Simulation summary

With r2SCAN+rVV10 with HSE06 band edges, we obtain for the V$_{\mathrm{Mo}}$ defect in 3R-MoSe$_{2}$ a ZPL of the conduction-band-to-defect transition (initial charge state 0) of 0.98 eV, a reorganisation energy λ for electron capture by a centre of charge 0 of 0.08 eV, a luminescence peak if a centre of charge 0 captures an electron radiatively of 0.90 eV and a PL FWHM (300 K, electron capture, initial charge 0) of 0.15 eV.
With r2SCAN with HSE06 band edges, we obtain for N on O's site in NaCa2IO6 in P21/c (site 4e at 0.18 0.17 0.45) a zero-phonon energy for hole capture at a centre of charge -1 of 2.65 eV, a Franck-Condon shift d$_{FC}$ for capture of a hole by a center of charge -1 of 1.17 eV, a mean phonon energy of the q → q + 1 hole-capture transition with q = -1 of 59 meV, a lower limit of the Huang-Rhys parameter for hole capture at q = -1 of 19.9, a classical hole capture barrier from the configuration coordinate diagram (initial charge -1) of 0.46 eV and a luminescence band maximum for radiative capture of a hole by the defect with charge -1 of 1.47 eV.
Calculations on the V$_{\mathrm{N}}$ defect in SrSi$_{7}$N$_{10}$ in Pc, monoclinic (2a site at (0.63, 0.13, 0.3)) with r2SCAN with HSE06 band edges (remark: further charges may be stable) yield a zero-phonon energy for hole capture at a centre of charge 0 of 2.97 eV, a Franck-Condon shift d$_{FC}$ for capture of a hole by a center of charge 0 of 1.07 eV, a mean phonon energy of the q → q + 1 hole-capture transition with q = 0 of 72 meV, a lower limit of the Huang-Rhys parameter for hole capture at q = 0 of 14.9, a classical hole capture barrier from the configuration coordinate diagram (initial charge 0) of 0.84 eV and a luminescence band maximum for radiative capture of a hole by the defect with charge 0 of 1.90 eV.
Calculations on the V$_{\mathrm{Ba}}$ defect in Ba$_{3}$Al(BO$_{3}$)$_{3}$ in R$\bar{3}$, rhombohedral with r2SCAN with HSE06 band edges yield a ZPL of the conduction-band-to-defect transition (initial charge state -1) of 4.44 eV, a reorganisation energy λ for electron capture by a centre of charge -1 of 1.19 eV, a mean energy of the phonons coupled to electron capture by a center of charge -1 of 90 meV, a lower bound on the HR factor for electron capture at charge -1 of 13.2, a classical activation energy for non-radiative electron capture by a centre of charge -1 of 2.23 eV and a luminescence peak if a centre of charge -1 captures an electron radiatively of 3.25 eV.
With r2SCAN with HSE06 band edges, we obtain for the V$_{\mathrm{Li}}$ defect in α-Li$_{2}$O (remark: further charges may be stable) a ZPL of the conduction-band-to-defect transition (initial charge state 0) of 5.05 eV, a reorganisation energy λ for electron capture by a centre of charge 0 of 1.17 eV, a mean energy of the phonons coupled to electron capture by a center of charge 0 of 75 meV, a classical activation energy for non-radiative electron capture by a centre of charge 0 of 3.21 eV and a luminescence peak if a centre of charge 0 captures an electron radiatively of 3.88 eV.
Calculations on the B$_{\mathrm{Si}}$ defect in Si$_{5}$O(PO$_{4}$)$_{6}$ in R$\bar{3}$, rhombohedral (Wyckoff position 6c at (0, 0, 0.43)) with r2SCAN with HSE06 band edges (remark: further charges may be stable) yield a ZPL of the conduction-band-to-defect transition (initial charge state 0) of 5.81 eV, a reorganisation energy λ for electron capture by a centre of charge 0 of 2.50 eV, a mean energy of the phonons coupled to electron capture by a center of charge 0 of 75 meV, a lower bound on the HR factor for electron capture at charge 0 of 33.3, a classical activation energy for non-radiative electron capture by a centre of charge 0 of 1.09 eV and a luminescence peak if a centre of charge 0 captures an electron radiatively of 3.31 eV.
With DD-RSH-CAM, we obtain for the Cl$_{\mathrm{C}}$ defect in B$_{4}$C in Cm, monoclinic (2a site at (0.57, 0, 0.92)) a zero-phonon energy for hole capture at a centre of charge 0 of 2.32 eV, a Franck-Condon shift d$_{FC}$ for capture of a hole by a center of charge 0 of 0.29 eV, a mean phonon energy of the q → q + 1 hole-capture transition with q = 0 of 76 meV, a classical hole capture barrier from the configuration coordinate diagram (initial charge 0) of 3.61 eV, a luminescence band maximum for radiative capture of a hole by the defect with charge 0 of 2.04 eV and an emission bandwidth at 300 K for hole capture by a center of charge 0 of 0.37 eV.
Calculations on the F$_{\mathrm{O}}$ defect in Fr$_{3}$Lu(PO$_{4}$)$_{2}$ in P$\bar{3}$m1, trigonal (crystallographic site 2d, x/a = 1/3, y/b = 2/3, z/c = 0.87) with r2SCAN with HSE06 band edges yield a zero-phonon energy for hole capture at a centre of charge -1 of 3.76 eV, a Franck-Condon shift d$_{FC}$ for capture of a hole by a center of charge -1 of 1.44 eV, a mean phonon energy of the q → q + 1 hole-capture transition with q = -1 of 76 meV, a lower limit of the Huang-Rhys parameter for hole capture at q = -1 of 19.1, a classical hole capture barrier from the configuration coordinate diagram (initial charge -1) of 0.93 eV and a luminescence band maximum for radiative capture of a hole by the defect with charge -1 of 2.32 eV.
With r2SCAN with HSE06 band edges, we obtain for the K$_{\mathrm{Ba}}$ defect in ordered Ba$_{0.25}$Sr$_{0.75}$F$_{2}$ in Pm$\bar{3}$m, cubic (remark: further charges may be stable) a ZPL of the conduction-band-to-defect transition (initial charge state 0) of 6.21 eV, a reorganisation energy λ for electron capture by a centre of charge 0 of 3.06 eV, a mean energy of the phonons coupled to electron capture by a center of charge 0 of 44 meV, a lower bound on the HR factor for electron capture at charge 0 of 69.2, a classical activation energy for non-radiative electron capture by a centre of charge 0 of 0.82 eV and a luminescence peak if a centre of charge 0 captures an electron radiatively of 3.16 eV.
Calculations on the Al$_{\mathrm{Hf}}$ defect in ordered Hf$_{0.5}$Ti$_{0.5}$O$_{2}$ in I4$_{1}$/a, tetragonal with r2SCAN with HSE06 band edges yield a ZPL of the conduction-band-to-defect transition (initial charge state 0) of 4.09 eV, a reorganisation energy λ for electron capture by a centre of charge 0 of 1.17 eV, a mean energy of the phonons coupled to electron capture by a center of charge 0 of 58 meV, a classical activation energy for non-radiative electron capture by a centre of charge 0 of 1.82 eV, a luminescence peak if a centre of charge 0 captures an electron radiatively of 2.92 eV and a PL FWHM (300 K, electron capture, initial charge 0) of 0.68 eV.
Calculations on the O$_{\mathrm{i}}$ defect in La$_{2}$W$_{2}$O$_{9}$ in P$\bar{1}$, triclinic with r2SCAN with HSE06 band edges yield a zero-phonon energy for hole capture at a centre of charge -1 of 2.65 eV and a Franck-Condon shift d$_{FC}$ for capture of a hole by a center of charge -1 of 2.32 eV.
With r2SCAN with HSE06 band edges, we obtain for the S$_{\mathrm{i}}$ defect in MgSc$_{2}$S$_{4}$ thiospinel a ZPL of the conduction-band-to-defect transition (initial charge state +1) of 2.13 eV, a reorganisation energy λ for electron capture by a centre of charge +1 of 0.51 eV, a mean energy of the phonons coupled to electron capture by a center of charge +1 of 34 meV, a lower bound on the HR factor for electron capture at charge +1 of 15.3, a classical activation energy for non-radiative electron capture by a centre of charge +1 of 1.27 eV and a luminescence peak if a centre of charge +1 captures an electron radiatively of 1.61 eV.
Calculations on the Cu$_{\mathrm{Bi}}$ defect in BiCuW$_{2}$O$_{8}$ in P$\bar{1}$, triclinic with r2SCAN with HSE06 band edges (remark: further charges may be stable) yield a ZPL of the conduction-band-to-defect transition (initial charge state -1) of 1.44 eV, a reorganisation energy λ for electron capture by a centre of charge -1 of 0.26 eV, a luminescence peak if a centre of charge -1 captures an electron radiatively of 1.19 eV and a PL FWHM (300 K, electron capture, initial charge -1) of 0.27 eV.
With r2SCAN with HSE06 band edges, we obtain for the O$_{\mathrm{i}}$ defect in Li$_{4}$WO$_{5}$ in P$\bar{1}$, triclinic (remark: further charges may be stable) a ZPL of the conduction-band-to-defect transition (initial charge state +1) of 3.28 eV, a reorganisation energy λ for electron capture by a centre of charge +1 of 1.51 eV, a mean energy of the phonons coupled to electron capture by a center of charge +1 of 84 meV, a classical activation energy for non-radiative electron capture by a centre of charge +1 of 0.52 eV, a luminescence peak if a centre of charge +1 captures an electron radiatively of 1.77 eV and a PL FWHM (300 K, electron capture, initial charge +1) of 0.87 eV.
With r2SCAN with HSE06 band edges, we obtain for F on O's site in Sn(SeO3)2 in P21/c (site 4e at 0.28 0.16 0.2) a ZPL of the conduction-band-to-defect transition (initial charge state +1) of 2.49 eV, a reorganisation energy λ for electron capture by a centre of charge +1 of 1.71 eV, a mean energy of the phonons coupled to electron capture by a center of charge +1 of 48 meV, a lower bound on the HR factor for electron capture at charge +1 of 35.5 and a classical activation energy for non-radiative electron capture by a centre of charge +1 of 0.09 eV.
Calculations on the Mg$_{\mathrm{Ga}}$ defect in Sr$_{3}$Ga$_{4}$O$_{9}$ in P$\bar{1}$, triclinic (Wyckoff position 2i (0.39, 0.17, 0.8)) with HSE06 (remark: further charges may be stable) yield a ZPL of the conduction-band-to-defect transition (initial charge state 0) of 3.73 eV, a reorganisation energy λ for electron capture by a centre of charge 0 of 1.38 eV, a mean energy of the phonons coupled to electron capture by a center of charge 0 of 43 meV, a lower bound on the HR factor for electron capture at charge 0 of 32.0, a classical activation energy for non-radiative electron capture by a centre of charge 0 of 0.99 eV and a luminescence peak if a centre of charge 0 captures an electron radiatively of 2.35 eV.
Calculations on the Pb$_{\mathrm{Bi}}$ defect in tetragonal scheelite BiVO$_{4}$ with r2SCAN with HSE06 band edges yield a ZPL of the conduction-band-to-defect transition (initial charge state 0) of 2.50 eV, a reorganisation energy λ for electron capture by a centre of charge 0 of 0.60 eV, a mean energy of the phonons coupled to electron capture by a center of charge 0 of 64 meV, a lower bound on the HR factor for electron capture at charge 0 of 9.4, a classical activation energy for non-radiative electron capture by a centre of charge 0 of 1.51 eV and a luminescence peak if a centre of charge 0 captures an electron radiatively of 1.90 eV.
With r2SCAN with HSE06 band edges, we obtain for the Cl$_{\mathrm{O}}$ defect in Ba$_{3}$Sc(CO$_{3}$)F$_{7}$ in Cmcm, orthorhombic (on the 8g position, fractional coordinates 0.1, 0.59, 0.25) (remark: further charges may be stable) a zero-phonon energy for hole capture at a centre of charge -1 of 3.58 eV, a Franck-Condon shift d$_{FC}$ for capture of a hole by a center of charge -1 of 2.54 eV, a mean phonon energy of the q → q + 1 hole-capture transition with q = -1 of 63 meV, a classical hole capture barrier from the configuration coordinate diagram (initial charge -1) of 0.11 eV, a luminescence band maximum for radiative capture of a hole by the defect with charge -1 of 1.04 eV and an emission bandwidth at 300 K for hole capture by a center of charge -1 of 1.03 eV.
With r2SCAN with HSE06 band edges, we obtain for the V$_{\mathrm{Al}}$ defect in Al$_{4}$SiO$_{8}$ in C2/m, monoclinic (Wyckoff position 4i (0.46, 0, 0.28)) a ZPL of the conduction-band-to-defect transition (initial charge state -2) of 3.08 eV, a reorganisation energy λ for electron capture by a centre of charge -2 of 1.58 eV, a mean energy of the phonons coupled to electron capture by a center of charge -2 of 84 meV, a lower bound on the HR factor for electron capture at charge -2 of 18.7, a classical activation energy for non-radiative electron capture by a centre of charge -2 of 0.36 eV and a luminescence peak if a centre of charge -2 captures an electron radiatively of 1.50 eV.
Calculations on the H$_{\mathrm{i}}$ defect in TeSe in P1, triclinic with r2SCAN+rVV10 with HSE06 band edges yield a ZPL of the conduction-band-to-defect transition (initial charge state 0) of 0.52 eV, a reorganisation energy λ for electron capture by a centre of charge 0 of 0.35 eV, a mean energy of the phonons coupled to electron capture by a center of charge 0 of 74 meV and a classical activation energy for non-radiative electron capture by a centre of charge 0 of 0.02 eV.
Calculations on the Ga$_{\mathrm{N}}$ defect in ordered Sc$_{0.25}$Ga$_{0.75}$N in Cm, monoclinic (2a site at (0.31, 0, 0.3)) with HSE06 (remark: further charges may be stable) yield a zero-phonon energy for hole capture at a centre of charge +1 of 1.80 eV, a mean phonon energy of the q → q + 1 hole-capture transition with q = +1 of 57 meV and an emission bandwidth at 300 K for hole capture by a center of charge +1 of 0.49 eV.
With r2SCAN+rVV10 with HSE06 band edges, we obtain for N on Se's site in Mg2CdSe3 in Cc (site 4a at 0.37 0.26 0.63) a ZPL of the conduction-band-to-defect transition (initial charge state 0) of 2.14 eV, a reorganisation energy λ for electron capture by a centre of charge 0 of 0.48 eV, a mean energy of the phonons coupled to electron capture by a center of charge 0 of 36 meV, a lower bound on the HR factor for electron capture at charge 0 of 13.4, a classical activation energy for non-radiative electron capture by a centre of charge 0 of 1.43 eV and a luminescence peak if a centre of charge 0 captures an electron radiatively of 1.66 eV.
With HSE06, we obtain for the Na$_{\mathrm{Al}}$ defect in wurtzite AlN a ZPL of the conduction-band-to-defect transition (initial charge state -1) of 3.75 eV, a reorganisation energy λ for electron capture by a centre of charge -1 of 0.79 eV, a mean energy of the phonons coupled to electron capture by a center of charge -1 of 78 meV, a lower bound on the HR factor for electron capture at charge -1 of 10.2, a classical activation energy for non-radiative electron capture by a centre of charge -1 of 2.75 eV and a luminescence peak if a centre of charge -1 captures an electron radiatively of 2.96 eV.
Calculations on N on O's site in Y3ScO6 in Ia-3 with r2SCAN with HSE06 band edges (remark: further charges may be stable) yield a ZPL of the conduction-band-to-defect transition (initial charge state 0) of 2.99 eV.